Calculated properties

1. ZrGePbO$_{6}$ in P2: GGA-PBE volume of the conventional unit cell 204.6 Å³, number of formula units Z 1
2. Fe$_{2}$MgSr$_{3}$O$_{9}$ in P3m1: GGA-PBEsol volume of the conventional unit cell 167.9 Å³, number of formula units Z 1
3. SnCdPb$_{2}$S$_{4}$ in Imm2: r²SCAN volume of the conventional unit cell 791.9 Å³, number of atoms in the cell 32
4. rock-salt CaTe in Fm$\bar{3}$m: PET-OMAD-S (machine-learned potential) volume of the conventional unit cell (Z = 4) 249.0 Å³
5. Hf3SnO8 in I-42m: rVV10+U volume of the conventional unit cell 280.1 Å³, number of atoms in the cell 24
6. Zn$_{2}$MgCaO$_{4}$ in I$\bar{4}$2m: r²SCAN volume of the conventional unit cell (16 atoms) 206.1 Å³
7. Ag4Al5 in P-1: r²SCAN volume of the conventional unit cell 147.5 Å³, number of atoms in the cell 9
8. Tm6GaSb2 in No. 189: r²SCAN volume of the conventional unit cell (Z = 1) 235.8 Å³
9. Al$_{3}$Pt$_{2}$ in P$\bar{3}$m1: r²SCAN volume of the conventional unit cell (Z = 1) 79.70 Å³
10. La2LuZr3Ga4 in C222: GGA-PBEsol volume of the conventional unit cell (20 atoms) 467.4 Å³
11. CdMgTe$_{2}$ in C2/m: r²SCAN volume of the conventional unit cell 437.2 Å³, number of formula units Z 4
12. Ta$_{5}$Si in R$\bar{3}$m: r²SCAN volume of the conventional unit cell (hexagonal axes, Z = 3) 318.1 Å³
13. Y2Br2Cl in C2/m: r²SCAN+rVV10 volume of the conventional unit cell 552.2 Å³, number of atoms in the cell 20, volume per atom 27.61 Å³
14. VTiC$_{2}$ in P4/mmm: r²SCAN volume of the conventional unit cell (4 atoms) 38.16 Å³
15. BiSbTe$_{3}$ in C2/m: r²SCAN volume of the conventional unit cell (Z = 4) 704.2 Å³
16. K3RbSr4Bi4 in No. 107: MACE-MPA-0 (machine-learned potential) volume of the conventional unit cell 1088 Å³, number of formula units Z 2